| formula | symmetry | theory | shear modulus of elasticity [GPa] | Young's modulus (Y) [GPa] |
|---|---|---|---|---|
| LaSnO | P4/nmm | DFT (r2SCAN) | 28 | 75 |